First-principles data

| crystal | symmetry | system | functional | remark | result |
|---|---|---|---|---|---|
| triclinic NbTeSI₂ | P1̄ | - | G0W0 with spin-orbit coupling | - | calculated E_g 1.80 eV |
| monoclinic BiSiF₇ | P2₁ | valence-band holes | r²SCAN with spin–orbit coupling | - | 900 K Seebeck coefficient when doped to 1e+18 carriers per cubic centimeter 752 uV/K; 900 K Seebeck coefficient when doped to 1e+19 carriers per cubic centimeter 554 uV/K; 900 K Seebeck coefficient when doped to 1e+20 carriers per cubic centimeter 355 uV/K; 900 K Seebeck coefficient when doped to 1e+21 carriers per cubic centimeter 158 uV/K |
| tetragonal FrCdP | P4/nmm | - | HSE06 | - | calculated E_g 1.01 eV |
| velikite (Cu₂HgSnS₄) | - | - | HSE06 with spin–orbit coupling | - | thermoelectric power of the undoped crystal at 600 K -400 uV/K; thermoelectric power of the undoped crystal at 900 K -251 uV/K |
| orthorhombic Ta₃B₄ | Immm | biaxially strained by +2.4% in the (001) plane | LDA | - | average DOS within approximately ±0.2 eV of the Fermi level 0.287 states/eV per atom |
| orthorhombic Cu₅Au | Cmmm | - | r²SCAN | - | ratio of the two largest principal plasma energies (smaller/larger) 0.97; solar absorptance of a flat surface 20 %; plasmonic quality factor −ε_1/ε_2 at 1064 nm 6.59; reflectivity R(λ = 1064 nm) 96 %; difference in reflectivity between polarization directions at a wavelength of 1064 nm 0 points |
| alpha-tin selenide | Pnma | - | r²SCAN | - | net magnetic moment μ 0.00 μB per atom |
| Mg5Au6Ga | Immm | - | r²SCAN | metallic, and in good metals electrons carry most of the heat | Pugh's ratio B/G 3.30; longitudinal speed of sound 3.50 km s⁻¹; shear wave velocity 1.63 km s⁻¹; average sound velocity 1.83 km s⁻¹; Debye temperature 211 K; lower limit of lattice thermal conductivity 0.56 W m-1 K-1 |
| trigonal MgPtIrO₆ | P3̄1c | - | r²SCAN | - | maximum spin moment within an atomic sphere 0.99 μ_B |
| tetragonal LaYV₂O₈ | I4̄m2 | temperature: 600 K | r²SCAN | - | median heat-carrier MFP 13 nm; median v_g (heat carriers) 3.4 km s⁻¹; median phonon scattering time for heat-carrying modes 3.1 ps |
| ε-nickel nitride | - | - | r²SCAN | - | lattice vibrational free energy at 50 K 53 meV/atom; lattice vibrational free energy at 100 K 51 meV/atom; lattice vibrational free energy at 200 K 39 meV/atom; lattice vibrational free energy at 298 K 18 meV/atom; lattice vibrational free energy at 600 K -84 meV/atom; lattice vibrational free energy at 1000 K -276 meV/atom |
| cubic TiCo₃B | Pm3̄m | - | GGA-PBEsol | - | softest optical mode frequency at q = 0 (negative if unstable) 136.5 cm⁻¹ |
| orthorhombic Sr₂SmCu₂GaO₇ | Ima2 | - | r²SCAN+U | - | maximum atomic-sphere spin moment excluding 4f moments 0.60 μ_B; mean spin splitting ⟨ΔE_s⟩ of the filled bands (topmost 1 eV) 0.006 eV; avg. spin splitting (CBM to CBM + 1 eV) 0.001 eV; energy by which the best altermagnetic configuration is favored over the best non-altermagnetic one 0.0 meV per magnetic atom |
| YVO3 | P63cm | at 300 K | r²SCAN+U | - | frequency at 50% cumulative lattice thermal conductivity for 100 nm grains 94 cm⁻¹; frequency at 90% cumulative lattice thermal conductivity for 100 nm grains 194 cm⁻¹ |
| Rb2CoH5 | P4/mmm | - | r²SCAN | - | shortest Co–H bond length 1.56 Å; shortest Rb–H bond length 2.83 Å |
| wurtzite aluminum nitride | P6₃mc | nearest-neighbor V_N–B_Al pair | HSE06 | B_Al–v_N(-3) can rearrange into a lower defect; B_Al–v_N can rearrange into a lower defect; shallow levels aren't counted | lowest stable q -3 e |
| YNiRh | Imma | - | r²SCAN | metallic, and in good metals electrons carry most of the heat | carrier thermal conductivity at 300 K according to the Wiedemann–Franz law 25 W m-1 K-1; Pugh's ratio B/G 2.90; longitudinal speed of sound 5.03 km s⁻¹; shear wave velocity 2.45 km s⁻¹; average sound velocity 2.75 km s⁻¹; Debye temperature 323 K; lower limit of lattice thermal conductivity 0.86 W m-1 K-1 |
| orthorhombic Rb₄KBr₅ | Immm | - | r²SCAN+rVV10 | - | calculated minimum direct energy gap 4.88 eV |
| In–As–S glass (18 at.% In, 44 at.% As and 38 at.% S) | - | - | r²SCAN with HSE06's shift | a learned potential made the glass | refractive index at 1550 nm 3.044 |
| tetragonal CFN | I4mm | - | HSE06+D3(BJ) | - | calculated E_g 7.60 eV |
| cubic YSc₆Te₈ | Fm3̄m | - | r²SCAN+rVV10 | - | PDOS(E_F) of yttrium 4d orbitals per eV per atom of Y 0.80; PDOS(E_F) of scandium 3d orbitals per eV per atom of Sc 1.04; PDOS(E_F) of tellurium 5s orbitals per eV per atom of Te 0.005; PDOS(E_F) of tellurium 5p orbitals per eV per atom of Te 0.064 |
| amorphous Mg₀.₇In₀.₃O₁.₁₅/4H-SiC interface | - | - | dielectric-dependent PBE0 | a learned potential made the glass | calculated E_g (insulator) 4.047 eV |
| trigonal tantalum hemicarbide (Ta₂C) | P3̄1m | - | Ziman's formula (on r²SCAN's electron-phonon coupling, with PBEsol's spin-orbit correction) | - | phonon-limited TCR at 300 K (r2SCAN, including any SOC correction) 0.388 % per K |
| rhombohedral NiMoCl₆ | R3̄ | - | PBEsol+SOC | - | calculated E_g 0.00 eV |